Simulation summary

We ran HSE06 on Na$_3$Sc$_3$HfO$_8$ [R$\bar{3}$m] and found that its calculated energy band gap is 5.77 eV. When Nb$_3$Mo [C2/m] is calculated with r2SCAN, the calculated energy band gap is 0.00 eV. We ran HSE06 on Ba$_3$Ce$_2$ZrAs$_6$ [C2/m] and found that its calculated energy band gap is 0.53 eV. When Co4AlS8 [F-43m] is calculated with r2SCAN, the calculated energy band gap is 0.00 eV. We ran HSE06 on RbK3Mg2Sn2 [Pm] and found that its calculated energy band gap is 0.44 eV. When ordered Sn$_{0.5}$Ge$_{1.5}$C [P3m1] is calculated with HSE06, the calculated energy band gap is 0.00 eV. When NbVAu$_2$ [P4/mmm] (+0.75% biaxial strain in the (110) plane) is calculated with rSCAN, the calculated energy band gap is 0.00 eV. We ran HSE06 on Ba$_2$Si (dibarium silicide) [Pnma] and found that its calculated energy band gap is 0.30 eV.